At the HSE06 level, K2TiSi3O9 (R3, rhombohedral) shows a theoretical E_g (direct) of 5.38 eV and a theoretical electronic band gap E_g with SOC included of 5.33 eV.
According to r2SCAN, Hf4Mo (R-3m, rhombohedral) has a calculated density of 13.07 g/cm3, an average nearest-neighbor distance of 2.764 Å, an a-axis lattice constant of 4.906 Å, a c-axis length of 14.81 Å and an average first-shell bond length around the Hf site of 3.121 Å.
At the r2SCAN level, Fe5Pt3 (Cmmm, orthorhombic) shows a specific surface energy of the easiest face in its most favourable termination of 1.92 J m-2 and a WF of the most easily formed facet in its most stable termination of 4.81 eV.
According to DD-r2SCANH, Ruddlesden-Popper Ba2SnO4 (I4/mmm, tetragonal) (+1.5% [100] uniaxial strain) has a theoretical E_g^dir of 5.618 eV.
At the rev-vdW-DF2 level, CsRh2As2 (I4/mmm, tetragonal) shows a formation energy per atom of -0.62 eV atom⁻¹.
According to r2SCAN+U and HSE06, SrCr2SnO6 (R3, rhombohedral) has an ε_∞ of 4.54, an ionic dielectric constant of 7.56, an optical refractive index of 2.13, an optical birefringence of 0.052, a normal-incidence reflectance below the band gap of 0.130 and a clamped-ion polarisability of 14.8 Å³ per formula unit.
According to HSE06, tetragonal scheelite BiVO4 has an electron effective mass of 1.06 m₀.
According to r2SCAN, Yb4Ni2C5 (Pmm2) has a 5d-projected electron count per Yb site in the occupied bands of 1.9, an Yb 5d-band center vs. E_F (occupied states) of -3.56 eV, a 4f-projected electron count per Yb site in the occupied bands of 13.4, an Yb 4f-band center vs. E_F (occupied states) of -1.06 eV, a 3d-projected electron count per Ni site in the occupied bands of 8.7 and a Ni 3d-band center vs. E_F (occupied states) of -2.07 eV.
According to PBE0, the complex formed by sodium at an interstitial site and a substitutional carbon impurity at the silicon site (Na_i–C_Si) in alpha-quartz SiO2 (P3_221, trigonal) (remark: the host may rearrange around C_Si–Na_i(-1); the host may rearrange around C_Si–Na_i(-2); some electrons of C_Si–Na_i(-2) may be the host's own; C_Si–Na_i can rearrange into a lower defect) has a (−1/−2) defect level above the top of the valence band of 7.74 eV.
At the r2SCAN and r2SCAN+rVV10 level, C4H7LiO2 (P21/c) shows a largest ω_LO among the polar modes of 3095 1/cm.
According to r2SCAN, Co4Ni8Rh (C2/m) has a main component V_zz of the EFG tensor at Rh of -1.50 ×10²¹ V/m² and a rhodium electric field gradient (EFG) asymmetry parameter of 0.44.
At the PET-OMat-S (machine-learned potential) level, BaScTe3 (C2/m, monoclinic) (remark: doubtful: it relaxed to a cell whose proportions differ from the given one's by over 8%) shows a K_0 of 24 GPa.
According to r2SCAN+rVV10, ordered W0.5Mo0.5Te0.5Se1.5 (P3m1, trigonal) has an average volume per atom of 21.8 Å^3/atom.
According to HISS, L21 TiCu2Al ((001)-plane biaxial strain: -0.8%) has a min. optical phonon freq. at Γ (imag. as negative) of 151.2 1/cm.
According to r2SCAN with HSE06 band edges, a substitutional erbium impurity at the lutetium site (ErLu) in Lu2Ge2O7 (P-1, triclinic) (most favourable growth environment for this defect, position 2i, (x, y, z) = (0.23, 0.45, 0.24)) has a defect formation energy ΔH_D,q (q = 0, E_F = E_V) of 0.21 eV.
At the r2SCAN+rVV10 level, ordered Cs0.5Rb0.5SeH (Pm, monoclinic) shows an n-type DOS effective mass of 0.38 m₀, a 300 K effective density of conduction-band states N_C of 5.8e+18 cm⁻³, a ΔE to next CB of 0.30 eV, a m_h of 1.5 m₀, a valence band DOS mass of 1.9 m₀ and a 300 K effective density of valence-band states N_V of 6.6e+19 cm⁻³.